r2SCAN meta-GGA gives Ni6SnSi in P4/mmm an optical absorption per unit volume of a small spherical particle in water between 400 and 700 nm of 20 μm²/μm³ and an optical absorption per unit volume of a small spherical particle in water between 700 and 1350 nm of 2.7 μm²/μm³.
r2SCAN meta-GGA predicts that La₂Pd₅Si (lanthanum palladium silicide) in I4mm has an optical absorption per unit volume of a small spherical particle in water between 400 and 700 nm of 19 μm²/μm³ and an optical absorption per unit volume of a small spherical particle in water between 700 and 1350 nm of 5.2 μm²/μm³.
r2SCAN meta-GGA predicts that Ca₂PtSi₃ (calcium platinum silicide) in P6/mmm has an optical absorption per unit volume of a small spherical particle in water between 400 and 700 nm of 11 μm²/μm³ and an optical absorption per unit volume of a small spherical particle in water between 700 and 1350 nm of 11 μm²/μm³.
r2SCAN meta-GGA predicts that ScFe2B2C in I4/mmm has an optical absorption per unit volume of a small spherical particle in water between 400 and 700 nm of 17 μm²/μm³ and an optical absorption per unit volume of a small spherical particle in water between 700 and 1350 nm of 5.0 μm²/μm³.
r2SCAN meta-GGA gives intermetallic Sc₄Ni₂PtZn in R3̄m an optical absorption per unit volume of a small spherical particle in water between 400 and 700 nm of 22 μm²/μm³ and an optical absorption per unit volume of a small spherical particle in water between 700 and 1350 nm of 8.3 μm²/μm³.
r2SCAN meta-GGA predicts that Y₄SiS₃ in I4/mmm has an optical absorption per unit volume of a small spherical particle in water between 400 and 700 nm of 20 μm²/μm³ and an optical absorption per unit volume of a small spherical particle in water between 700 and 1350 nm of 19 μm²/μm³.
r2SCAN meta-GGA predicts that TiWP₂ (titanium tungsten phosphide) in Imm2 has an optical absorption per unit volume of a small spherical particle in water between 400 and 700 nm of 11 μm²/μm³ and an optical absorption per unit volume of a small spherical particle in water between 700 and 1350 nm of 3.8 μm²/μm³.
r2SCAN meta-GGA gives NaGe₆As₆ in C2/m an optical absorption per unit volume of a small spherical particle in water between 400 and 700 nm of 5.8 μm²/μm³ and an optical absorption per unit volume of a small spherical particle in water between 700 and 1350 nm of 5.5 μm²/μm³.
r2SCAN meta-GGA predicts that intermetallic Zr₂ZnIn₅ in Pbam has an optical absorption per unit volume of a small spherical particle in water between 400 and 700 nm of 12 μm²/μm³ and an optical absorption per unit volume of a small spherical particle in water between 700 and 1350 nm of 7.0 μm²/μm³.
r2SCAN meta-GGA predicts that ZrNi2 in Fd-3m has an optical absorption per unit volume of a small spherical particle in water between 400 and 700 nm of 13 μm²/μm³ and an optical absorption per unit volume of a small spherical particle in water between 700 and 1350 nm of 2.7 μm²/μm³.
r2SCAN meta-GGA predicts that intermetallic SrMgAu in P6̄2m has an optical absorption per unit volume of a small spherical particle in water between 400 and 700 nm of 32 μm²/μm³ and an optical absorption per unit volume of a small spherical particle in water between 700 and 1350 nm of 5.7 μm²/μm³.
r2SCAN meta-GGA predicts that intermetallic CaY₃Pt₈ in P3m1 has an optical absorption per unit volume of a small spherical particle in water between 400 and 700 nm of 14 μm²/μm³ and an optical absorption per unit volume of a small spherical particle in water between 700 and 1350 nm of 4.7 μm²/μm³.
r2SCAN meta-GGA gives intermetallic Zr₂Ru₃Ga₂ in C2/m an optical absorption per unit volume of a small spherical particle in water between 400 and 700 nm of 9.1 μm²/μm³ and an optical absorption per unit volume of a small spherical particle in water between 700 and 1350 nm of 4.3 μm²/μm³.
r2SCAN meta-GGA gives ScPd₂Sb (scandium palladium antimonide) in I4/mmm an optical absorption per unit volume of a small spherical particle in water between 400 and 700 nm of 15 μm²/μm³ and an optical absorption per unit volume of a small spherical particle in water between 700 and 1350 nm of 3.4 μm²/μm³.
r2SCAN meta-GGA predicts that intermetallic TiNb₂Sn in P4₂/mmc has an optical absorption per unit volume of a small spherical particle in water between 400 and 700 nm of 13 μm²/μm³ and an optical absorption per unit volume of a small spherical particle in water between 700 and 1350 nm of 4.7 μm²/μm³.
r2SCAN meta-GGA gives intermetallic Fe₄Rh in I4/m an optical absorption per unit volume of a small spherical particle in water between 400 and 700 nm of 14 μm²/μm³ and an optical absorption per unit volume of a small spherical particle in water between 700 and 1350 nm of 5.0 μm²/μm³.
r2SCAN meta-GGA gives L21 LaAg₂In an optical absorption per unit volume of a small spherical particle in water between 400 and 700 nm of 24 μm²/μm³ and an optical absorption per unit volume of a small spherical particle in water between 700 and 1350 nm of 4.3 μm²/μm³.
r2SCAN meta-GGA gives BaCuIn4 in Pmma an optical absorption per unit volume of a small spherical particle in water between 400 and 700 nm of 11 μm²/μm³ and an optical absorption per unit volume of a small spherical particle in water between 700 and 1350 nm of 3.4 μm²/μm³.
r2SCAN meta-GGA predicts that TiVSnC in P-3m1 has an optical absorption per unit volume of a small spherical particle in water between 400 and 700 nm of 13 μm²/μm³ and an optical absorption per unit volume of a small spherical particle in water between 700 and 1350 nm of 5.8 μm²/μm³.
r2SCAN meta-GGA predicts that Y3RuZn8 in R3m has an optical absorption per unit volume of a small spherical particle in water between 400 and 700 nm of 15 μm²/μm³ and an optical absorption per unit volume of a small spherical particle in water between 700 and 1350 nm of 4.6 μm²/μm³.
r2SCAN+rVV10 gives La₅InTe₄ (lanthanum indium telluride) in I4/m an optical absorption per unit volume of a small spherical particle in water between 400 and 700 nm of 20 μm²/μm³ and an optical absorption per unit volume of a small spherical particle in water between 700 and 1350 nm of 11 μm²/μm³.
r2SCAN meta-GGA predicts that intermetallic La₃Cu₂Al₇ in R3̄m has an optical absorption per unit volume of a small spherical particle in water between 400 and 700 nm of 12 μm²/μm³ and an optical absorption per unit volume of a small spherical particle in water between 700 and 1350 nm of 3.5 μm²/μm³.
r2SCAN meta-GGA gives intermetallic Pd₂Ga₃ in P3̄m1 an optical absorption per unit volume of a small spherical particle in water between 400 and 700 nm of 14 μm²/μm³ and an optical absorption per unit volume of a small spherical particle in water between 700 and 1350 nm of 6.6 μm²/μm³.
r2SCAN meta-GGA predicts that Sc₃ZrSn₂N₂ (scandium zirconium tin nitride) in P3m1 has an optical absorption per unit volume of a small spherical particle in water between 400 and 700 nm of 16 μm²/μm³ and an optical absorption per unit volume of a small spherical particle in water between 700 and 1350 nm of 6.2 μm²/μm³.
r2SCAN meta-GGA gives intermetallic FeCo₅ in Cmmm an optical absorption per unit volume of a small spherical particle in water between 400 and 700 nm of 15 μm²/μm³ and an optical absorption per unit volume of a small spherical particle in water between 700 and 1350 nm of 5.0 μm²/μm³.
r2SCAN meta-GGA gives intermetallic Sr₂Rh₄PtSn₃ in P4̄m2 an optical absorption per unit volume of a small spherical particle in water between 400 and 700 nm of 21 μm²/μm³ and an optical absorption per unit volume of a small spherical particle in water between 700 and 1350 nm of 5.8 μm²/μm³.
r2SCAN meta-GGA gives ScZnGaGe (scandium zinc gallium germanide) in Pmmm an optical absorption per unit volume of a small spherical particle in water between 400 and 700 nm of 12 μm²/μm³ and an optical absorption per unit volume of a small spherical particle in water between 700 and 1350 nm of 3.9 μm²/μm³.
r2SCAN meta-GGA predicts that intermetallic Y₂PdSn in P2₁/m has an optical absorption per unit volume of a small spherical particle in water between 400 and 700 nm of 23 μm²/μm³ and an optical absorption per unit volume of a small spherical particle in water between 700 and 1350 nm of 5.2 μm²/μm³.
r2SCAN meta-GGA gives intermetallic YRhPdAu in Pmmm an optical absorption per unit volume of a small spherical particle in water between 400 and 700 nm of 9.9 μm²/μm³ and an optical absorption per unit volume of a small spherical particle in water between 700 and 1350 nm of 5.6 μm²/μm³.
r2SCAN meta-GGA predicts that Ca4MgZn in P4/mmm has an optical absorption per unit volume of a small spherical particle in water between 400 and 700 nm of 53 μm²/μm³ and an optical absorption per unit volume of a small spherical particle in water between 700 and 1350 nm of 4.6 μm²/μm³.
r2SCAN meta-GGA gives Zr₂Rh₅GaB₂ (zirconium rhodium gallium boride) in P4/mbm an optical absorption per unit volume of a small spherical particle in water between 400 and 700 nm of 12 μm²/μm³ and an optical absorption per unit volume of a small spherical particle in water between 700 and 1350 nm of 4.6 μm²/μm³.
r2SCAN meta-GGA predicts that NiRu2PtAl4 in R-3m has an optical absorption per unit volume of a small spherical particle in water between 400 and 700 nm of 19 μm²/μm³ and an optical absorption per unit volume of a small spherical particle in water between 700 and 1350 nm of 6.8 μm²/μm³.